Computed values

SrTiF6·2H2O (space group P21/c) / r²SCAN / cell volume V: 641.2 Å³ / number of atoms in the cell: 56 / volume per atom: 11.45 Å³